La2Mg [I4/mmm] by PBE => net spin moment 0.1 μB per atom
rubidium tetrachlorocuprate(II) [Cmce] by r2SCAN => net spin moment 0.1 μB per atom